Simulation summary

compound; space group; theory; remark; result
Ca2Ta2O6F; Fd-3m; DFT-r2SCAN; -; total magnetic moment 1.0 μB per formula unit
Sr3Al2NpO9; P-3m1; DFT-r2SCAN; -; total spin moment per formula unit 0.00 μB
CaNi3O6; Cmmm; DFT-r2SCAN; -; total magnetic moment 0.00 μB per formula unit
intermetallic CoPtNi; Imm2, no. 44; vdW-DF-cx; -; net magnetic moment per formula unit 2.80 μB
Ca3Ni2V(P2O7)3; P-1, no. 2; r²SCAN+U; the magnetic order is undecided; total spin moment 1.00 μB per formula unit
intermetallic ErYRh2; Fm-3m, no. 225; DFT-r2SCAN; 4f moments left out; magnetic moment 0.00 μB/formula unit
tantalum nitride; P-6, no. 174; DFT-r2SCAN; -; magnetic moment 0.00 μB per formula unit
NdAu2Sn; P63/mmc; DFT-r2SCAN; 4f moments left out; total spin moment per formula unit 0.00 μB
intermetallic RhCo; P4/mmm, no. 123; PBEsol+SOC; -; total magnetic moment per formula unit 2.14 μB
Fe11O16; Cmc21; r²SCAN+U; -; net magnetic moment per formula unit 14.00 μB
K4HgPu3O12 (potassium mercury plutonium oxide); Im-3m, no. 229; DFT-r2SCAN; -; net moment per formula unit 6.0 μB
Ca3N (calcium nitride); P-3m1, no. 164; DFT-PBEsol; -; total magnetic moment per formula unit 0.00 μB